Calculated properties

Fe6Ga2C [P4/mmm, #123] was studied in LDA (remark: doubtful: it includes the strain energy of another functional's geometry), where its ΔE_f equals -0.11 eV per atom. Y3ZnN [Cmcm] was studied in r²SCAN, where its V/N equals 21.4 A^3/atom. Within r²SCAN, Y3TiPt12 [P4/mmm, #123] is found to have an ω_p of 3.55 eV, a square root of the mean-square Fermi velocity of 3.65 ×10⁵ m/s, an electrical resistivity times electron MFP of 16.5 ×10⁻¹⁶ Ω m², an ω_p,min of 2.91 eV, a highest plasma frequency ω_p in any direction of 3.84 eV and a figure of merit ρλ along the optimal transport axis of 13.9 ×10⁻¹⁶ Ω m². Fm-3m Co2MnSn(110) on Fd-3m La2Hf2O7(110) was studied in r2SCAN+rVV10, where its d_min (film–substrate) equals 1.90 Å and its potential step due to the interface dipole equals 1.43 eV. Within r²SCAN, BaGeTeO6 [P312, #149] (remark: signs depend on the cell's orientation) is found to have an ionic contribution to the Pockels coefficient r22 of 0.35 pm/V and an ionic contribution to the Pockels coefficient r41 of 0.20 pm/V. Within OFR2, ZnZr3N4 [I4/mmm, #139] is found to have a V/N of 11.6 A^3/atom. a CsKMo3O10(010) slab [P-1, #2] (top layer K, then O, from the bulk band edges) was studied in HSE06, where its E_vac − E_CBM equals 1.88 eV. Within r2SCAN+rVV10, RbFe2Se3 [Cmcm, #63] is found to have an average Bader volume per Rb atom of 28.2 Å3, an average Bader volume per Fe atom of 12.7 Å3 and an average Bader volume per Se atom of 34.0 Å3. a LaGa2 (10-11) [P6/mmm]/Sb2Se3 (100) [Pnma] stack was studied in r2SCAN+rVV10 with HSE06 band edges (remark: this method failed a lab check: a barrier's change between two metals on one substrate), where its barrier height Φ_Bn equals 0.22 eV and its barrier height Φ_Bp equals 1.12 eV. Within r²SCAN, MgPdIn2 [Cmcm] is found to have a width of the energy range where the principal components of Re ε differ in sign of 0.00 eV and an interband ε_2 averaged over 800–2500 nm of 34. filled skutterudite NpFe4P12 was studied in r²SCAN, where its average Bader charge of Np equals 1.66 e, its average Bader charge of Fe equals 0.26 e and its average Bader charge of P equals -0.22 e. Within r2SCAN+SOC, p-type conduction in GeB4O7 [Pmn21, #31] is found to have a thermoelectric power (TEP) at 900 K with doping of 1e+18 per cubic centimetre of 778 μV K⁻¹, a thermoelectric power (TEP) at 900 K with doping of 1e+19 per cubic centimetre of 579 μV K⁻¹, a thermoelectric power (TEP) at 900 K with doping of 1e+20 per cubic centimetre of 383 μV K⁻¹ and a thermoelectric power (TEP) at 900 K with doping of 1e+21 per cubic centimetre of 202 μV K⁻¹. Tl2Cu2MnTe4 [C2/m, #12] was studied in r2SCAN+rVV10, where its spontaneous magnetization equals 0.19 T and its spin polarization at the Fermi level equals 51 %. Within r2SCAN+U, Rb3MoF8 [Cmc21, #36] is found to have a DOS effective mass m_d* of the conduction band of 22 m_e, an effective conduction band density of states (300 K) of 2.6e+21 cm⁻³, an energy of the next same-spin conduction band above the lowest conduction band of 0.00 eV, an opposite-spin CB edge relative to the overall CB minimum of 0.64 eV, a m_h of 46 m_e and a density of states effective mass of holes of 11 m_e. Within r²SCAN, Ta2Nb6W [P-1] is found to have a bare Drude plasma energy of 6.88 eV, a lowest unscreened intraband plasma energy over electric-field directions of 6.65 eV, a first (lowest) plasmon energy of 10.36 eV, a −Re(ε)/Im(ε) at a wavelength of 633 nm of 0.09, an α_s (opaque sample) of 31 % and a luminous transmittance T_lum for a 10 nm thin film of 23 %. CaLaNi2Ge4 [Amm2, #38] was studied in r²SCAN, where its small-sphere absorption in water over the 400–700 nm range equals 17 μm²/μm³ and its small-sphere absorption in water over the 700–1350 nm range equals 8.2 μm²/μm³. The Bi_Sn defect (5-fold site) in Sr2Rh4ZnSn3 [C222, #21] (1 in 9) was studied in r²SCAN, where its cell length a equals 6.316 Å, its unit cell dimension b equals 6.325 Å, its c lattice constant equals 10.77 Å, its ⟨d⟩ from the doped site to its 5 NNs equals 2.685 Å and its ΔV_atom/V_atom equals 0.561 %. Hf6BAs2 [P-62m, #189] was studied in r²SCAN, where its Hf–B nearest-neighbor distance equals 2.49 Å and its Hf–As nearest-neighbor distance equals 2.80 Å. La3Ru2Ga4 [C2/m] was studied in r²SCAN, where its optical reflectivity R at 450 nm equals 51 %, its optical reflectivity R at 550 nm equals 51 %, its optical reflectivity R at 633 nm equals 53 % and its optical reflectivity R at 650 nm equals 53 %. Within r²SCAN, Co6Zn2CN [P4/mmm, #123] is found to have a modulus of rigidity (G) of 102 GPa, a Young modulus of 265 GPa, a transverse contraction ratio of 0.30, a mass density of 8.22 g/cm^3, a bulk modulus under hydrostatic loading of 221 GPa and an elastic anisotropy index Aᵁ of 0.41. A nearest-neighbor Al_Ge–Hf_Ge pair in alpha-quartz GeO2 was studied in HSE06 (remark: shallow levels aren't counted), where its most negative thermodynamically stable charge state equals -1 e. Within PBEsol, the I_Se defect in NaYSSe [R3m, #160] (1 in 7) is found to have a calculated largest energy gap near the Fermi level of 1.891 eV and a calculated energy gap between occupied and unoccupied states of 0.000 eV. Within r²SCAN, SrSnO3 [P63/mmc] is found to have a mass density of 5.47 g/cm^3, an energy relative to competing phases of 186 meV/atom and an E_coh per atom of 5.01 eV per atom. When SrSnO3 (perovskite, Pnma) is measured, the density is 6.434 g/cm³ (from unit-cell volume). Rb3Fe(PO4)2 [C2/m, #12] was studied in r2SCAN+U, where its CBM effective mass equals 8.60 m_e.